Task: estimate the DFT-PBEsol result for hexagonal diamond elemental silicon.
Answer: volume of the unit cell (4 atoms) 80.43 Å³